DFT results

formula; symmetry; case; method; remark; result; observed
FrClF4; C2/c; -; HSE06; -; "calculated smallest direct gap 5.74 eV; calculated E_gap with SO coupling 5.72 eV; calculated E_g^dir (with SOC) 5.72 eV"; -
Cl₅CuK₂Na; Cmc2₁, orthorhombic; -; r2SCAN+U+rVV10; -; calculated smallest direct gap 1.42 eV; -
ordered Mg₀.₅Hg₀.₅Te; P3m1, trigonal; -; HSE06; -; "calculated smallest direct gap 1.04 eV; calculated E_gap with SO coupling 0.77 eV; calculated E_g^dir (with SOC) 0.77 eV"; -
BaLaOF3; P4/nmm; -; HSE06; -; calculated smallest direct gap 6.21 eV; -
Mn₃O₁₃P₃; P2₁/m, monoclinic; -; HSE06; -; calculated smallest direct gap 0.91 eV; -
Cs₂Hg₃I₈·H₂O; Cm, monoclinic; -; HSE06; -; "calculated smallest direct gap 2.57 eV; calculated E_gap with SO coupling 2.24 eV; calculated E_g^dir (with SOC) 2.24 eV"; -
CuNaNpSe₃; Cmcm, orthorhombic; -; HSE06; -; calculated smallest direct gap 1.80 eV; -
In₃K₂O₆Tl; C2/m, monoclinic; -; HSE06; -; "calculated smallest direct gap 2.90 eV; calculated E_gap with SO coupling 2.82 eV"; -
NaPrS₂; P4/mmm, tetragonal; -; HSE06; 4f levels left out; calculated smallest direct gap 1.13 eV; -
MoNaO₆Re₂; P-1, triclinic; spin-paired calculation; r²SCAN; -; calculated smallest direct gap 0.86 eV; -
C₂₄H₃₄CoN₂O₁₀; P-1, triclinic; -; HSE06; -; calculated smallest direct gap 4.25 eV; -
HfNiO₁₂W₃; Pna2₁, orthorhombic; -; HSE06; -; "calculated smallest direct gap 5.15 eV; calculated density 5.33 g/cm³; formation energy ΔE_cp relative to the most competing phases -3 meV per atom"; -
Fr₃RbS₂; P-4m2, tetragonal; -; HSE06; -; "calculated smallest direct gap 2.39 eV; calculated E_gap with SO coupling 2.22 eV; calculated E_g^dir (with SOC) 2.29 eV"; -
BiLiPb₂Te₄; P2/m, monoclinic; -; HSE06; -; "calculated smallest direct gap 0.67 eV; calculated E_gap with SO coupling 0.00 eV"; -
hexagonal La₂O₂S; P-3m1, trigonal; -; rVV10; -; calculated smallest direct gap 3.02 eV; -
Ca₂O₆Rb₃U; C2/m, monoclinic; -; HSE06; -; calculated smallest direct gap 3.96 eV; -
vacancy-ordered double perovskite Br₆PdRb₂; Fm-3m, cubic; -; r2SCAN+rVV10; -; calculated smallest direct gap 0.60 eV; -
ordered KTe₀.₅S₁.₅; P2₁/c, monoclinic; -; HSE06; -; "calculated smallest direct gap 3.36 eV; calculated E_gap with SO coupling 3.28 eV"; -
thortveitite-type In₂O₇Si₂; -; -; HSE06; -; "calculated smallest direct gap 4.85 eV; calculated E_gap with SO coupling 4.76 eV"; -
CoMn₄O₈; C2/m, monoclinic; -; HSE06; -; calculated smallest direct gap 1.89 eV; -
LaO₃Pt; P2₁/m, monoclinic; -; HSE06; -; calculated smallest direct gap 0.76 eV; -
SrHgUBr6; P-31c; -; r2SCAN+rVV10; -; calculated smallest direct gap 0.58 eV; -
Br₂FTlV; P4/mmm, tetragonal; -; r2SCAN+U+rVV10; -; "calculated smallest direct gap 1.36 eV; calculated E_gap with SO coupling 1.05 eV"; -
NaP₂PtRb; Cmcm, orthorhombic; -; HSE06; -; "calculated smallest direct gap 1.22 eV; calculated E_gap with SO coupling 0.95 eV; calculated E_g^dir (with SOC) 1.17 eV"; -
La₆O₁₂Po; R-3, rhombohedral; -; HSE06; -; calculated smallest direct gap 2.79 eV; -
C₈H₁₀Cl₂MnN₄O₂; C2/c, monoclinic; -; HSE06; -; calculated smallest direct gap 2.84 eV; -
AsMgNi₂O₆; P1, triclinic; -; HSE06; -; calculated smallest direct gap 2.24 eV; -
α-FSY; P4/nmm, tetragonal; -; r²SCAN; -; calculated smallest direct gap 1.77 eV; -
Cu₂Fr₂Te₄Ti; C222, orthorhombic; -; HSE06; -; "calculated smallest direct gap 2.04 eV; calculated E_gap with SO coupling 1.59 eV; calculated E_g^dir (with SOC) 2.01 eV"; -
ordered Rb₀.₅Na₀.₅AgBr₂; I222, orthorhombic; -; HSE06; -; "calculated smallest direct gap 3.55 eV; calculated E_gap with SO coupling 2.54 eV"; -
rock-salt SSr; Fm-3m, cubic; -; OFR2; -; calculated smallest direct gap 3.04 eV; smallest direct gap = 4.83 eV (NaCl type, single crystal, 2 K, direct gap at X point)
C₂K₂O₄; Pbam, orthorhombic; -; HSE06; -; calculated smallest direct gap 4.38 eV; -